Simulation summary

r²SCAN predicts that the (111) surface of AgRhF6 [P-1] (ending in 0.5 F (out of AgRhF2) over half a plane of F, half a plane of AgRhF2, half a plane of F, 2 F, AgRhF1.5 (out of AgRhF2) and 2 F) has an outer atoms move out from slab middle (F) of 0.00 Å.
r²SCAN+rVV10 gives a (10-10) slab of trigonal HgO [#154] (top layer O, then Hg) an outer atoms move out from slab middle (O) of -0.08 Å.
r²SCAN predicts that the (110) surface of Hf4N [Pm-3m] (ending in half a plane of Hf over Hf2N) has an outer atoms move out from slab middle (Hf) of -0.17 Å.
r²SCAN predicts that a (001) slab of orthorhombic AlPtLa [#62] (top layer La, then Pt) has an outer atoms move out from slab middle (La) of 0.16 Å.
r²SCAN predicts that the (001) surface of YCoC [P42/mmc] (ending in half a plane of Y over CoC) has an outer atoms move out from slab middle (Y) of -0.26 Å.
r²SCAN+rVV10 predicts that a (001) slab of monoclinic HgCN₂ [#14] (top layer N, then N and C) has an outer atoms move out from slab middle (N) of -0.81 Å.
r²SCAN+rVV10 gives a (1-11) slab of triclinic SnAu₂F₈ [#2] (top layer F, then F and AuF) an outer atoms move out from slab middle (F) of -0.23 Å.
r²SCAN+rVV10 gives a (20-1) slab of monoclinic C₄H₅LiO₂ [#15] (top layer H (out of H₃CO), then HC, H, C, H₂CO (out of H₃CO) and LiC) an outer atoms move out from slab middle (H) of 0.20 Å.
r²SCAN predicts that the (001) surface of Ti4Ge3Si [P21/m] (ending in Ge over Ti) has an outer atoms move out from slab middle (Ge) of -0.01 Å.
r²SCAN gives a (10-12) slab of trigonal Mg₂SrP₂ [#164] (top layer half a plane of Sr, then Mg) an outer atoms move out from slab middle (Sr) of -0.13 Å.
r²SCAN predicts that the (110) surface of Mg4RhCu [I422] (ending in half a plane of Mg over Mg) has an outer atoms move out from slab middle (Mg) of -0.18 Å.
r²SCAN predicts that a (001) slab of monoclinic Mg₂Ag₂SeO₆ [#12] (top layer half a plane of Ag, then 3 O) has an outer atoms move out from slab middle (Ag) of -0.51 Å.